| Formula | Symmetry | Method | Result |
|---|---|---|---|
| rhombohedral In3Ga5P2As6 | R3m | MACE-MPA-0 (machine-learned potential) | unit-cell volume (hexagonal axes, 48 atoms) 1209 Å³ |
| Cu2Zn5Ga12 | C2/m | DFT-r2SCAN | cell volume 652.5 Å³; number of formula units Z 2 |
| rhombohedral K2LiAlF6 | R-3m | DFT-r2SCAN | conventional cell volume (hexagonal axes, Z = 6) 741.6 Å³ |
| tetragonal ScAu5 | P4/mmm | r²SCAN-L | volume of the conventional unit cell (Z = 1) 111.5 Å³ |
| trigonal Cd4SSeTe2 | P3m1 | DFT-PBEsol | conventional cell volume 241.1 Å³; number of formula units Z 1; volume per atom 30.13 Å³ |
| triclinic Eu(H2SO4)2(HSO4)2 | P-1 | r²SCAN+rVV10 | unit cell volume 311.3 Å³; number of atoms in the cell 27; volume per atom 11.53 Å³ |
| Gd4NiIn6Ga6 | Im-3m | PBE+U | volume of the conventional unit cell 744.6 Å³; number of atoms in the cell 34 |
| cubic Mn2CoNi | Fm-3m | DFT-r2SCAN | unit-cell volume 191.5 Å³; number of atoms in the cell 16 |
| marcasite-type RuAs2 | Pnnm | DFT-PBE | unit cell volume 103.1 Å³; number of atoms in the cell 6 |
| monoclinic Bi4Te5 | C2/m | r²SCAN+rVV10 | cell volume V 3137 Å³; number of atoms in the cell 90; volume per atom 34.86 Å³ |
| tetragonal Ca2Pd3InGa4 | P-4m2 | DFT-r2SCAN | unit cell volume 196.8 Å³; number of formula units Z 1 |
| Sc2Ni2Sn | P4/mbm | DFT-PBE | unit cell volume 172.3 Å³; number of atoms in the cell 10 |